Simulation summary

r2SCAN predicts that simple cubic antimony has a volume of the conventional unit cell (1 atom) of 29.62 Å³. PBEsol gives InBiO4 (Cmcm, No. 63) a volume of the conventional unit cell (24 atoms) of 366.4 Å³. r2SCAN predicts that yttrium niobate (YNbO4) (P2/c, No. 13) has a volume of the conventional unit cell (12 atoms) of 146.6 Å³. r2SCAN predicts that Mg2TiIr5Si2 (P4/mbm, No. 127) has a volume of the conventional unit cell of 298.8 Å³ and a number of formula units Z of 2.